Calculated properties

r2SCAN+U gives trigonal RbPbNpCl6 (space group P-31c, no. 163) a saturation magnetisation μ_0M_s of 0.14 T.
GGA-PBEsol predicts that MgTiCu4 (space group Cmmm) has a ΔHf of -0.1 eV per atom.
RPA@r2SCAN gives Ti2AlRuN4 (space group P-6m2) a ΔHf of -0.7 eV per atom.
r²SCAN predicts that tetragonal FeCo2SnN (space group P4/mmm, no. 123) has a maximum ρλ over the transport axes of 31.6 ×10⁻¹⁶ Ω m² and a spin polarization of the current of 5 %.
PBE+U gives tetragonal Ni3P (remark: in its own antiferromagnetic order) a total magnetic moment per atom of 0.0 μB per atom.
r²SCAN predicts that orthorhombic LaCo2B6 (space group Immm, no. 71) has a nearest-neighbour B–B distance of 1.73 Å, a NN Co–B separation of 2.08 Å and a NN La–B separation of 2.80 Å.
r2SCAN+U predicts that monoclinic Ni5O6 (space group C2/m, no. 12) has a Ni root mean square displacement (1D RMSD) at 0 K of 0.037 Å and an O root mean square displacement (1D RMSD) at 0 K of 0.052 Å.
r2SCAN shifted to the HSE06 gap predicts that orthorhombic LuAc2SbO7 (space group Imma, no. 74) has a lowest photon energy with direct absorption coefficient α_dir ≥ 1 μm⁻¹ of 4.29 eV, a calculated absorption onset relative to the band gap of 0.28 eV, a lowest photon energy with direct absorption coefficient α_dir ≥ 10 μm⁻¹ of 5.69 eV, an optical absorption coefficient for vertical transitions at a wavelength of 589 nm of 0.00 per μm and a maximum theoretical PV efficiency for a 0.5-micrometer-thick absorber (direct absorption only) of 0.0 %.
HSE gives tetragonal Sr2SbCl (space group I41/amd, no. 141) a calculated electronic band gap of 1.4 eV.
HSE gives Rb5Hf2F13 (space group C2/m) a calculated Eg^dir of 8.42 eV, a calculated electronic band gap Eg with SOC included of 8.38 eV and a calculated smallest same-k valence-to-conduction gap with SOC of 8.42 eV.
r²SCAN gives K2Na4Be2O5 (space group P42/mnm) (at 600 K) an a-axis lattice thermal conductivity of 2.1 W/(m·K), a κL along b of 2.1 W/(m·K) and a κL along c of 1.2 W/(m·K).
r²SCAN gives the (010) surface of H-type La2Si2O7 (half a plane of O termination above O) a position of filled surface states above the valence band edge of 0.55 eV, an E_CBM − ESS (lowest unoccupied surface state) of 0.11 eV and a scalar surface stress ½ Tr f (positive if tensile) of 1.2 N/m.
r²SCAN gives rhombohedral AuGaO2 (space group R-3m, no. 166) a vibrational free energy F_vib at T = 50 K of 59 meV per atom, a vibrational free energy F_vib at T = 100 K of 57 meV per atom, a vibrational free energy F_vib at T = 200 K of 45 meV per atom, a vibrational free energy F_vib at T = 298 K of 26 meV per atom, a vibrational free energy F_vib at T = 600 K of -72 meV per atom and a vibrational free energy F_vib at T = 1000 K of -258 meV per atom.
HSE predicts that Be on In's site next to a vacancy of P in zinc-blende InP (space group F-43m) has a (2+/0) CTL above the VBM of 0.55 eV and a (2+/0) CTL below the CBM of 0.80 eV.
GGA-PBEsol predicts that trigonal Ga2AlPAs2 (space group P3m1, no. 156) has a lowest optical-branch frequency at the BZ center (negative for an imaginary mode) of 56.79 cm-1, an average κL at 300 K of 30.77 W/(m·K), a phonon thermal conductivity κph in the plane normal to c at 300 K of 33.38 W/(m·K), a κL along the c axis at 300 K of 25.55 W/(m·K) and a κl,avg (300 K, no isotope scattering) of 31.22 W/(m·K).
r²SCAN gives orthorhombic ordered Fe7Ga0.5Al0.5 (space group Cmmm, no. 65) a Fe-3d N(EF) per eV per Fe atom of 0.51, a Ga-4s N(EF) per eV per Ga atom of 0.041, a Ga-4p N(EF) per eV per Ga atom of 0.24 and an Al-3p N(EF) per eV per Al atom of 0.21.